First-principles data

(0001)-oriented Sc2Ta2C3 surface in R-3m, No. 166 by r2SCAN meta-GGA (remark: on (0001), with the saddle 0.63 eV below the gas) => ΔE‡_diss from NH3(g) (r²SCAN) 0.00 eV